Simulation summary

compound & symmetry & system & method & result \\
\hline
Ni3In & P63/mmc & - & HSE06 & net magnetization 0.39 μB per atom \\
Cd3BeS2Te2 & R3m & - & PBEsol & V/N 26.2 A^3/atom \\
UCd₂PbO₆ & R-3 & - & r²SCAN & occupation n_6d per U atom 1.8; centre of gravity of the occupied U 6d states with respect to the top of the valence band -3.71 eV; occupation n_5f per U atom 2.5; centre of gravity of the occupied U 5f states with respect to the top of the valence band -2.20 eV; occupation n_2p per O atom 4.8; centre of gravity of the occupied O 2p states with respect to the top of the valence band -2.47 eV \\
TlK₃P₂O₇ & C222₁ & - & r²SCAN & avg. Bader vol. (K) 19.8 Å^3; avg. Bader vol. (Tl) 29.8 Å^3; avg. Bader vol. (P) 3.0 Å^3; avg. Bader vol. (O) 17.3 Å^3 \\
Pd₁₅YLa₄ & P4/mmm & - & r²SCAN & V/N 18.3 A^3/atom \\
C₆H₁₃ClN₂ & Cmc2₁ & - & r2SCAN+rVV10 & ΔE_hull 156 meV atom⁻¹; E_coh 4.17 eV per atom; ρ 1.41 g/cc \\
Cs2AuBr & Cmcm & on the lattice of Cs2AuCl & HSE06 & calculated bandgap 1.11 eV \\
Ag₂Pt₅Mg & I4/mmm & (100) face, 5.9 Å film & vdW-DF3-opt1 & calculated bandgap 0.00 eV \\